DFT results

stibnite-type BiSbSe3, point defect H_i; DFT-HSE06; transition level above valence band (+1/-1): 1.20 eV; transition level below conduction band (+1/-1): 0.14 eV
ZnGeO3 ilmenite, point defect H_i; DFT-HSE06; transition level above valence band (+1/0): 4.40 eV; transition level below conduction band (+1/0): 0.02 eV
RhSbSe in No. 198, point defect H_i; r2SCAN with HSE06 band edges; transition level above valence band (+1/0): 1.14 eV; transition level below conduction band (+1/0): 0.05 eV
alpha-Al2O3, nearest-neighbor C_Al–Zn_Al pair; DFT-r2SCAN; transition level above valence band (+3/+2): -0.42 eV; transition level above valence band (+2/+1): -0.04 eV; transition level above valence band (+1/0): 0.50 eV; transition level above valence band (0/-1): 4.24 eV; transition level above valence band (-1/-2): 4.69 eV